| Formula | Functional | Remark | Result |
|---|---|---|---|
| bct In(101) grown on orthorhombic KAuO2(011) | r2SCAN+rVV10 | this method failed a lab check: work of separation | work of separation 0.60 J/m² |
| P63/mmc Mo2GaC(0001) on Im-3m Mo(110), fit 2 | r2SCAN+rVV10 | - | work of separation 5.57 J/m²; minimum distance across the interface d_min 2.55 angstrom; contact potential across the interface 0.0335 eV |
| bct In(001) grown on tetragonal TiAlN2(001) [rock salt (100)] | r2SCAN+rVV10 | - | work of separation 1.38 J/m²; minimum distance across the interface d_min 2.64 angstrom; contact potential across the interface 2.38 eV |
| tetragonal NbO2(100) grown on hexagonal InN(10-10) | r2SCAN+rVV10 | - | work of separation 1.30 J/m²; minimum distance across the interface d_min 1.93 angstrom; interface dipole barrier -0.75 eV |
| Pnma SrGd2O4(001) on Amm2 BaTiO3(010) | r2SCAN+rVV10 | - | work of separation 1.43 J/m²; minimum distance across the interface d_min 1.95 angstrom; interface dipole barrier 0.150 eV |
| Al(001)/CaF2(110) stack | r2SCAN+rVV10 | this method failed a lab check: a work of adhesion's change between two substrates | work of separation 0.46 J/m²; work of adhesion (capped at twice the metal surface energy) 0.46 J/m²; contact angle θ 128 deg |
| ε-Ni3N(10-11) grown on hexagonal MoSe2(0001) | r2SCAN+rVV10 | this method failed a lab check: work of separation | work of separation 1.53 J/m² |
| I-42m Ag2BaGeS4(001) on Pm-3m RbCaF3(100) | r2SCAN+rVV10 | - | work of separation 0.45 J/m²; minimum distance across the interface d_min 2.75 angstrom; interface dipole barrier 2.19 eV |
| bct Pa(110) grown on low-temperature CrI3(0001) | r2SCAN+rVV10 | this method failed a lab check: work of separation | work of separation 1.14 J/m² |
| P63/mmc InSe(0001) on Ia-3 Y2O3(110) | r2SCAN+rVV10 | - | work of separation 0.381 J/m²; minimum distance across the interface d_min 2.97 angstrom; interface dipole barrier 0.349 eV |
| half-Heusler LiAlGe(100) grown on tetragonal BiOBr(001) | r2SCAN+rVV10 | - | work of separation 0.27 J/m²; minimum distance across the interface d_min 2.70 angstrom |
| cubic ZnTe(110) grown on rhombohedral KNdTe2(10-11) | r2SCAN+rVV10 | - | work of separation 0.198 J/m²; minimum distance across the interface d_min 2.73 angstrom; interface dipole barrier 0.903 eV |